LaNi2Pd3 (P6/mmm) by DFT-r2SCAN => net spin moment 0.22 μB per atom